DFT results

Q: What does DFT-r2SCAN give for PdSrGe3 (#107)?
A: The B0 is 80 GPa.

Task: estimate the r2SCAN+U result for CrCoGeO6 (#102).
Answer: B0 253 GPa

Q: What does DFT-PBEsol give for Ag8Ti (#139)?
A: The B0 is 119 GPa.

Q: What does r2SCAN+rVV10 give for barium azide (Ba(N3)2) (#11)?
A: The B0 is 42 GPa.
When Ba(N3)2 (P21/m) is measured, the bulk modulus is 42 GPa.

Task: estimate the r2SCAN+rVV10 result for C11H15N3O5 (#2).
Answer: B0 16 GPa

Q: What does DFT-r2SCAN give for Ta2Cu (I4/mcm)?
A: The B0 is 213 GPa.

Q: What does PET-MAD-S 1.6 (machine-learned potential) give for SnCs2ClBr5 (#107)?
A: The B0 is 11 GPa.

Q: What does optPBE-vdW give for Rh2SrB2N (#139)?
A: The B0 is 169 GPa.

Task: estimate the DFT-r2SCAN result for Ag2GeTeO6 (P-31c).
Answer: B0 119 GPa

Task: estimate the DFT-r2SCAN result for discandium carbide (Sc2C) (#166).
Answer: B0 85 GPa

Q: What does DFT-r2SCAN give for Sc2ZnGa8 (P4/mmm)?
A: The B0 is 78 GPa.

Q: What does DFT-r2SCAN give for GaIr6Sc5 (#71)?
A: The B0 is 189 GPa.